Computed values

Crystal & Symmetry & Method & Remark & Result \\
\hline
Hf2Ti3ZnB8 & R-3m & PBEsol & - & magnetic moment 0.00 μB per formula unit \\
Cr7S8 & C2/m & HSE06 & not the ground state & total magnetization 22.71 μB per formula unit \\
triclinic LiMnO$_{2}$ (lithium manganese oxide) & #2 & PBEsol & - & total magnetization 0.00 μB per formula unit \\
2H-VSe$_{2}$ & #194 & r2SCAN+rVV10 & other calculations of this phase find no net moment & net moment 0.98 μB/formula unit \\
monoclinic Ag$_{2}$HgSiSe$_{2}$S$_{2}$ & #5 & r2SCAN & - & magnetic moment 0.00 μB/formula unit \\
tetragonal Re$_{3}$S$_{2}$Cl$_{5}$ & #82 & PBE & - & total magnetization 0.00 μB per formula unit \\
tetragonal DyVO$_{4}$ (dysprosium vanadium oxide) & #125 & r2SCAN & 4f moments left out & total spin moment 0.00 μB/formula unit \\
triclinic VMoCoAgZnSi & #1 & r2SCAN & the magnetic order is undecided & net moment per formula unit 0.02 μB \\
Ti3P & P42/n & r2SCAN & - & total spin moment 0.00 μB per formula unit \\
U2AsON & P3m1 & r2SCAN & - & net magnetic moment 4.0 μB/formula unit \\
Ti2Cu3 & I4/mmm & HISS & doubtful: the k-mesh, or the interpolation on it, may be too coarse; other calculations of this phase find no net moment & net moment 1.97 μB/formula unit \\
EuMnSbF & P4/nmm & r2SCAN & - & magnetic moment per formula unit 0.00 μB \\
orthorhombic SrRh$_{2}$Se$_{4}$ (strontium rhodium selenide) & #29 & r2SCAN & - & total magnetic moment per formula unit 0.00 μB \\
monoclinic SrAl$_{4}$O$_{7}$ (strontium aluminum oxide) & #15 & r2SCAN & - & net moment 0.00 μB/formula unit \\
hexagonal Na$_{2}$HfF$_{6}$ (sodium hafnium fluoride) & #189 & r2SCAN & - & magnetic moment 0.00 μB/formula unit \\
hexagonal LaAu$_{3}$ intermetallic & #194 & r2SCAN+rVV10 & - & total magnetic moment 0.00 μB/formula unit \\
tetragonal Ti$_{2}$VIr$_{2}$CoAl$_{2}$ & #82 & PBEsol & another spin order may be lower & total magnetic moment 2.74 μB per formula unit \\
Sc6Zr2Ag & P-62m & r2SCAN & - & total spin moment 1.38 μB per formula unit \\
orthorhombic PtGeS & #29 & r2SCAN+D4 & - & magnetic moment 0.00 μB/formula unit \\
Fe5CoPt6 & Immm & PBEsol & another spin order may be lower & total magnetization 18.40 μB per formula unit \\
RbTeO3 & Fm-3m & r2SCAN & - & total magnetic moment 0.00 μB per formula unit \\
cubic BaSrIrNiO$_{6}$ & #216 & rMGGAC & another spin order may be lower & total magnetic moment 5.0 μB per formula unit \\
tetragonal Fe$_{2}$CoPt$_{9}$ intermetallic & #123 & r2SCAN & - & net magnetic moment 0.00 μB per formula unit \\
skutterudite LaRu$_{4}$P$_{12}$ & - & AM05 & - & total magnetization 0.00 μB per formula unit \\